r2SCAN+rVV10 predicts that SnGeSSe (Pmn21, no. 31) has a unit cell volume (8 atoms) of 193.3 Å³.